We ran r²SCAN on Remeika phase Sm₃Rh₄Sn₁₃ and found that its interband part of Im ε(ω) at a photon energy of 0.5 eV is 102, its interband part of Im ε(ω) at a photon energy of 0.75 eV is 53, its interband part of Im ε(ω) at a photon energy of 1 eV is 40, its interband part of Im ε(ω) at a photon energy of 1.25 eV is 37, its interband part of Im ε(ω) at a photon energy of 1.5 eV is 35 and its interband part of Im ε(ω) at a photon energy of 2 eV is 28.

When SrBi₂O₃(TeO₃) in R3 is calculated with r²SCAN, the minimum tellurium–oxygen bond distance d_min is 1.91 Å, the minimum bismuth–oxygen bond distance d_min is 2.18 Å and the minimum strontium–oxygen bond distance d_min is 2.49 Å.

When Ce₂WC₂ in P4₂/mnm is calculated with r²SCAN, the largest sphere-integrated spin magnetic moment is 0.46 Bohr magnetons and the energy of the most stable non-altermagnetic spin configuration with respect to the most stable altermagnetic one is -21 meV per magnetic atom.

We ran r²SCAN on Nd₃Pd₅Sn₅ in C2/m and found that its E_form is -0.8 eV atom⁻¹.

We ran GGA-PBEsol on LaThN₂I in P2₁/m and found that its θD from the mean sound velocity is 181.9 K.

We ran r²SCAN on Cu₂MnTi₃Se₈ in R3̄m and found that its E_form is -1.0 eV atom⁻¹.

When FeNb₃S₆ (0001) in P6₃22 (a half layer of Fe termination above 3 S) is calculated with r²SCAN, the direction-averaged surface stress (tensile positive) is -0.3 N/m.

We ran r2SCAN+D3(BJ) on Te₂Se in P6₃mc (at 1.5 GPa) and found that its lowest optical phonon frequency at Γ (imaginary shown as negative) is 24.73 cm^-1.

When Na2KPS4 in I-42m is calculated with LDA, the E_form is -1.0 eV atom⁻¹.

When SrRh₆B₄ in P6/mmm is calculated with r2SCAN, at 300 K with vibrations, the phonon-corrected volume V at 300 K from the r2SCAN meta-GGA is 14.20 Å³/atom.

When La₂NiRu in P2₁/m is calculated with r²SCAN, the density of states at the Fermi level is 0.38 per eV per atom.

We ran r2SCAN+rVV10 on Fm3̄m Ir₂P(100) on P6̄m2 WN(101̄2) and found that its work per unit area to separate the interface into two free surfaces is 6.32 J/m^2, its smallest cross-interface atomic separation is 2.59 Å and its contact potential difference (CPD) is 0.74 eV.